Formula; Symmetry; Functional; Intrinsic London penetration depth from r²SCAN, with any correction for spin-orbit coupling [nm]; Clean-limit coherence length (r2SCAN, with any SOC correction) [nm]; r2SCAN λ⟨ω²⟩ with spin-orbit correction where applied [meV²]; Logarithmic average phonon frequency ω_log in r2SCAN, including any spin-orbit correction [meV]
AlSY2; Cmcm; DFT (r2SCAN); 76; 737; 170; 12.2
Cu2Ga5La; Immm; DFT (r2SCAN); 50; 1669; 83; 11.6